DFT (r2SCAN) predicts that TiMo2Ge6 in C222 has a colour CIELAB (L*) of 79, a colour CIELAB (a*) of -1, a colour CIELAB (b*) of 3 and a colour CIELAB (C*) of 3.
DFT (r2SCAN) predicts that tetragonal RhMgCa₂Sr in P4/mmm, #123 has a colour CIELAB (L*) of 77, a colour CIELAB (a*) of 0.00, a colour CIELAB (b*) of 2 and a colour CIELAB (C*) of 2.
DFT (r2SCAN) predicts that monoclinic Ag₆Pt₅ in C2/m, #12 has a colour CIELAB (L*) of 82, a colour CIELAB (a*) of 1, a colour CIELAB (b*) of 5 and a colour CIELAB (C*) of 5.
DFT (r2SCAN) predicts that BaPt2Ga5 in Immm has a colour CIELAB (L*) of 84, a colour CIELAB (a*) of 0.00, a colour CIELAB (b*) of 9 and a colour CIELAB (C*) of 9.
DFT (r2SCAN) gives monoclinic Ir₄AgS₈ in C2/m, #12 a colour CIELAB (L*) of 66, a colour CIELAB (a*) of 1, a colour CIELAB (b*) of -4 and a colour CIELAB (C*) of 4.
DFT (r2SCAN) gives cubic Zn₂ScY in Fm-3m, #225 a colour CIELAB (L*) of 74, a colour CIELAB (a*) of 5, a colour CIELAB (b*) of 4 and a colour CIELAB (C*) of 6.
DFT (r2SCAN) predicts that rhombohedral Zn₈PdCa₃ in R-3m, #166 has a colour CIELAB (L*) of 89, a colour CIELAB (a*) of -3, a colour CIELAB (b*) of 7 and a colour CIELAB (C*) of 8.
DFT (r2SCAN) predicts that tetragonal Ga₃ZnAs₄ in I-42m, #121 has a colour CIELAB (L*) of 55, a colour CIELAB (a*) of -5, a colour CIELAB (b*) of -14 and a colour CIELAB (C*) of 15.
DFT (r2SCAN) gives Sc3Pt2Zn in P-3m1 a colour CIELAB (L*) of 68, a colour CIELAB (a*) of 10, a colour CIELAB (b*) of 19 and a colour CIELAB (C*) of 21.
DFT (r2SCAN) gives tetragonal Rh₅Nb₄Mg in P4/mmm, #123 a colour CIELAB (L*) of 83, a colour CIELAB (a*) of -1, a colour CIELAB (b*) of 5 and a colour CIELAB (C*) of 5.
DFT (r2SCAN) gives FePd4Ag in Pmmm a colour CIELAB (L*) of 85, a colour CIELAB (a*) of 1, a colour CIELAB (b*) of 4 and a colour CIELAB (C*) of 4.
DFT (r2SCAN) predicts that VWMoCr in F-43m has a colour CIELAB (L*) of 81, a colour CIELAB (a*) of 2, a colour CIELAB (b*) of 1 and a colour CIELAB (C*) of 2.
DFT (r2SCAN) predicts that tetragonal Al₂CrV₅ in I4/mmm, #139 has a colour CIELAB (L*) of 82, a colour CIELAB (a*) of 3, a colour CIELAB (b*) of 2 and a colour CIELAB (C*) of 3.
DFT (r2SCAN) predicts that orthorhombic AlZn₂CuIr₂Zr₃ in Amm2, #38 has a colour CIELAB (L*) of 80, a colour CIELAB (a*) of -3, a colour CIELAB (b*) of 2 and a colour CIELAB (C*) of 4.
DFT (r2SCAN) predicts that orthorhombic Mo₈W₃Ta in Immm, #71 has a colour CIELAB (L*) of 80, a colour CIELAB (a*) of 3, a colour CIELAB (b*) of -1 and a colour CIELAB (C*) of 3.
DFT (r2SCAN) gives tetragonal Ga₄Nb₂Zr in I4/mmm, #139 a colour CIELAB (L*) of 74, a colour CIELAB (a*) of 4, a colour CIELAB (b*) of -4 and a colour CIELAB (C*) of 6.
DFT (r2SCAN) gives hexagonal HfNi₂Ge in P6₃/mmc, #194 a colour CIELAB (L*) of 72, a colour CIELAB (a*) of 0.00, a colour CIELAB (b*) of 4 and a colour CIELAB (C*) of 4.
DFT (r2SCAN) predicts that Sr3In3Al2 in C2/m has a colour CIELAB (L*) of 80, a colour CIELAB (a*) of -2, a colour CIELAB (b*) of 2 and a colour CIELAB (C*) of 3.
DFT (r2SCAN) predicts that orthorhombic AuTi₃O in Cmcm, #63 has a colour CIELAB (L*) of 80, a colour CIELAB (a*) of 1, a colour CIELAB (b*) of 2 and a colour CIELAB (C*) of 3.
DFT (r2SCAN) predicts that orthorhombic Ag₄Mg₃Ca₂ in Cmce, #64 has a colour CIELAB (L*) of 93, a colour CIELAB (a*) of 0.00, a colour CIELAB (b*) of 3 and a colour CIELAB (C*) of 3.
DFT (r2SCAN) predicts that orthorhombic Al₇Cu₅Ca in Imm2, #44 has a colour CIELAB (L*) of 83, a colour CIELAB (a*) of 0.00, a colour CIELAB (b*) of -3 and a colour CIELAB (C*) of 3.
DFT (r2SCAN) gives L11 CoPt in R-3m a colour CIELAB (L*) of 86, a colour CIELAB (a*) of 0.00, a colour CIELAB (b*) of 3 and a colour CIELAB (C*) of 3.
DFT (r2SCAN) predicts that trigonal Zr₂Mg₇ in P-31m, #162 has a colour CIELAB (L*) of 86, a colour CIELAB (a*) of 1, a colour CIELAB (b*) of -4 and a colour CIELAB (C*) of 4.
DFT (r2SCAN) predicts that orthorhombic Mo₃VNb in Cmcm, #63 has a colour CIELAB (L*) of 83, a colour CIELAB (a*) of -1, a colour CIELAB (b*) of 1 and a colour CIELAB (C*) of 2.
DFT (r2SCAN) gives tetragonal AlWIr₂ in P4/mmm, #123 a colour CIELAB (L*) of 80, a colour CIELAB (a*) of -4, a colour CIELAB (b*) of -1 and a colour CIELAB (C*) of 4.
DFT (r2SCAN) predicts that Ba2AgGa in P4/mmm has a colour CIELAB (L*) of 72, a colour CIELAB (a*) of 9, a colour CIELAB (b*) of -9 and a colour CIELAB (C*) of 13.
DFT (r2SCAN) gives rhombohedral Hf₈C₅ in R-3m, #166 a colour CIELAB (L*) of 72, a colour CIELAB (a*) of -3, a colour CIELAB (b*) of 6 and a colour CIELAB (C*) of 7.
DFT (r2SCAN) predicts that rhombohedral PtRh₂Sc₄ in R-3m, #166 has a colour CIELAB (L*) of 79, a colour CIELAB (a*) of -5, a colour CIELAB (b*) of 18 and a colour CIELAB (C*) of 19.
DFT (r2SCAN) predicts that tetragonal ordered CaGa₂.₅Al₁.₅ in P-4m2, #115 has a colour CIELAB (L*) of 83, a colour CIELAB (a*) of 1, a colour CIELAB (b*) of -2 and a colour CIELAB (C*) of 3.
DFT (r2SCAN) gives hexagonal ordered Hf₀.₅Ti₀.₅P in P6₃mc, #186 a colour CIELAB (L*) of 75, a colour CIELAB (a*) of 2, a colour CIELAB (b*) of 5 and a colour CIELAB (C*) of 5.
DFT (r2SCAN) gives monoclinic In₃Rh₂Y₂ in C2/m, #12 a colour CIELAB (L*) of 73, a colour CIELAB (a*) of 1, a colour CIELAB (b*) of -4 and a colour CIELAB (C*) of 4.
DFT (r2SCAN) gives hexagonal SnNb₄C₂S in P-6m2, #187 a colour CIELAB (L*) of 79, a colour CIELAB (a*) of 2, a colour CIELAB (b*) of 12 and a colour CIELAB (C*) of 12.